Calculated properties

| Crystal | Space group | Theory | Result |
|---|---|---|---|
| TiTa3Ir4 | P4/mmm | r2SCAN | ε2 at 0.5 eV excluding the intraband (Drude) term 78; ε2 at 0.75 eV excluding the intraband (Drude) term 37; ε2 at 1 eV excluding the intraband (Drude) term 16; ε2 at 1.25 eV excluding the intraband (Drude) term 8.9; ε2 at 1.5 eV excluding the intraband (Drude) term 9.2; ε2 at 2 eV excluding the intraband (Drude) term 18 |
| TiRhIn | P6̄2m | r2SCAN | ε2 at 0.5 eV excluding the intraband (Drude) term 30; ε2 at 0.75 eV excluding the intraband (Drude) term 37; ε2 at 1 eV excluding the intraband (Drude) term 37; ε2 at 1.25 eV excluding the intraband (Drude) term 32; ε2 at 1.5 eV excluding the intraband (Drude) term 35; ε2 at 2 eV excluding the intraband (Drude) term 29 |
| La₂RhAu₃ | Pmm2 | r2SCAN | ε2 at 0.5 eV excluding the intraband (Drude) term 61; ε2 at 0.75 eV excluding the intraband (Drude) term 41; ε2 at 1 eV excluding the intraband (Drude) term 26; ε2 at 1.25 eV excluding the intraband (Drude) term 24; ε2 at 1.5 eV excluding the intraband (Drude) term 21; ε2 at 2 eV excluding the intraband (Drude) term 16 |
| Cu₃ZnGa | Cmcm | r2SCAN | ε2 at 3 eV excluding the intraband (Drude) term 12; ε2 at 5 eV excluding the intraband (Drude) term 6.3 |
| ScNi₄Al | F4̄3m | r2SCAN | ε2 at 3 eV excluding the intraband (Drude) term 13; ε2 at 5 eV excluding the intraband (Drude) term 9.8 |
| La₂Rh₆Sb | C2/m | r2SCAN | ε2 at 3 eV excluding the intraband (Drude) term 11; ε2 at 5 eV excluding the intraband (Drude) term 9.7 |
| Rh₂PtB₂ | Cc | r2SCAN | ε2 at 3 eV excluding the intraband (Drude) term 16; ε2 at 5 eV excluding the intraband (Drude) term 11 |
| Ir₂GeAs | Pmc2₁ | r2SCAN | ε2 at 0.5 eV excluding the intraband (Drude) term 2.0; ε2 at 0.75 eV excluding the intraband (Drude) term 5.5; ε2 at 1 eV excluding the intraband (Drude) term 7.7; ε2 at 1.25 eV excluding the intraband (Drude) term 12; ε2 at 1.5 eV excluding the intraband (Drude) term 18; ε2 at 2 eV excluding the intraband (Drude) term 15 |